DFT results

DFT-r2SCAN predicts that calcium iron silicide (CaFe$_{2}$Si$_{2}$) (I4/mmm) (remark: the magnetic order is undecided) has an absolute value of the spin polarization at E$_{F}$ of 58 %.